Calculated properties

1. MgMnTi2O6 (space group R3): r2SCAN (remark: without scattering by spins) lattice thermal conductivity along a at 300 K by the Boltzmann equation in r2SCAN 8.61 W/(m K), lattice thermal conductivity along b at 300 K by the Boltzmann equation in r2SCAN 8.61 W/(m K), lattice thermal conductivity along c at 300 K by the Boltzmann equation in r2SCAN 7.53 W/(m K), mean lattice thermal conductivity with one isotope of each element at 300 K by the Boltzmann equation in r2SCAN 8.28 W/(m K), lattice thermal conductivity in its best direction at 300 K by the Boltzmann equation in r2SCAN 8.61 W/(m K)
2. K4ZrO4 (space group P-1): r²SCAN + spin-orbit coupling valence spin splitting 0.00 meV, valence spin splitting coefficient α 0.00 eV Å, conduction spin splitting 0.00 meV, conduction spin splitting coefficient α 0.00 eV Å